Computed values

Calculations on CdSb2O6 (P21212) with r2SCAN+rVV10 yield a unit cell volume of 211.1 Å³ and a number of atoms in the cell of 18.
With PBEsol, we obtain for S1 Se1 Te2 Zn4 (P-42m) a cell volume of 193.5 Å³, a number of formula units Z of 1 and a volume per atom of 24.19 Å³.
With r²SCAN, we obtain for O10 Zr9 (C2) a unit cell volume of 950.0 Å³ and a number of formula units Z of 4.
Calculations on Ag1 Au2 Sn1 (Cmc21) with HISS+SOC yield a cell volume V (16 atoms) of 312.1 Å³ and a volume per atom of 19.51 Å³.
Calculations on Na1 Nb1 S6 (Cc) with r2SCAN+rVV10 yield a unit-cell volume of 667.8 Å³ and a number of atoms in the cell of 32.
Calculations on Cl4 Cu2 Pd1 (C2/m) with HSEsol yield a volume of the conventional unit cell (Z = 2) of 289.5 Å³.
Calculations on Ba4 O1 P2 (Cmce) with r²SCAN yield a unit cell volume (Z = 4) of 893.3 Å³.
Calculations on K2PdBr4 (potassium tetrabromopalladate) (P4/mmm) with PBEsol yield a cell volume of 231.9 Å³ and a number of atoms in the cell of 7.
Calculations on Cu1 Ge1 P1 S1 (R3m) with HSE06 yield a unit-cell volume (hexagonal axes) of 227.0 Å³ and a number of atoms in the cell of 12.
Calculations on C14H8O2N2Br2 (P-1) with r2SCAN+rVV10 yield a unit cell volume of 301.0 Å³ and a number of formula units Z of 1.
Calculations on Ge1 Se3 Tl1 (Cc) with r²SCAN yield a conventional cell volume of 1234 Å³, a number of atoms in the cell of 40 and a volume per atom of 30.84 Å³.
With vdW-DF-cx, we obtain for Nb1 Se1 Ta1 (P4/nmm) a cell volume of 110.0 Å³ and a number of formula units Z of 2.
Calculations on InSb-IV (Cmcm) with r2SCAN+rVV10 yield a volume of the unit cell of 670.3 Å³, a number of atoms in the cell of 24 and a volume per atom of 27.93 Å³.
Calculations on Br1 Ni1 S1 (Pmmn) with rev-vdW-DF2 yield a unit cell volume (Z = 2) of 119.7 Å³.
With r2SCAN+rVV10, we obtain for Mg1 Pb1 S2 (C2/m) a cell volume V of 174.2 Å³ and a number of formula units Z of 2.
Calculations on Al5 Cu1 Se8 (F-43m) with r²SCAN yield a unit-cell volume (Z = 4) of 1172 Å³ and a volume per atom of 20.92 Å³.
Calculations on Ba2 O6 Os1 Sc1 (P4/mmm) with r²SCAN yield a unit cell volume (Z = 1) of 135.9 Å³ and a volume per atom of 13.59 Å³.
Calculations on Al1 Au1 Ca1 Mg1 (C2/m) with r²SCAN yield a cell volume of 351.5 Å³ and a number of formula units Z of 4.
With vdW-DF3-opt2, we obtain for S1 Si1 Te1 (R-3m) a volume of the conventional unit cell (hexagonal axes, Z = 6) of 404.4 Å³ and a volume per atom of 22.47 Å³.
Calculations on HfZr3Zn2 (P4mm) with HSE06 yield a conventional cell volume of 122.4 Å³ and a number of atoms in the cell of 6.
Calculations on Bi2 O1 Te2 (P4/nmm) with rev-vdW-DF2 yield a unit-cell volume (Z = 2) of 284.3 Å³.
Calculations on hexagonal GdCu5 with r²SCAN yield a volume of the conventional unit cell of 88.08 Å³ and a number of atoms in the cell of 6.
Calculations on Ca2Mg10AlIn2Ga (C2) with rMS-RPBEl yield a cell volume of 778.2 Å³ and a number of formula units Z of 2.
Calculations on Ag3 Ru1 (Cmmm) with PET-OMat-S (machine-learned potential) yield a unit cell volume of 133.9 Å³ and a number of formula units Z of 2.
Calculations on CaPdP (P63/mmc) with TM yield a unit cell volume (6 atoms) of 117.3 Å³.
With r²SCAN, we obtain for Bi3 Ca1 Hg3 Na2 (P63/mcm) a unit cell volume of 557.1 Å³ and a number of atoms in the cell of 18.
Calculations on C1 Cd1 Nb2 (R-3m) with r2SCAN+rVV10 yield a cell volume V (hexagonal axes) of 187.1 Å³ and a number of atoms in the cell of 12.
Calculations on B1 sodium iodide with PET-OMAD-S (machine-learned potential) yield a cell volume V of 263.2 Å³ and a number of formula units Z of 4.
With LDA, we obtain for hexagonal FeTe (P63/mmc) (remark: doubtful) a volume of the conventional unit cell of 70.92 Å³ and a number of formula units Z of 2.
Calculations on K1 Sb1 Se1 Te1 (P21/c) with vdW-DF-cx yield a unit-cell volume of 527.7 Å³ and a number of atoms in the cell of 16.
Calculations on Hf5 Si1 (R32) with PET-OMat-S (machine-learned potential) yield a conventional cell volume (hexagonal axes, 18 atoms) of 374.2 Å³.
With PBE+D3(BJ), we obtain for Sn2Re2S7Se (P3m1) a volume of the unit cell of 239.0 Å³, a number of formula units Z of 1 and a volume per atom of 19.91 Å³.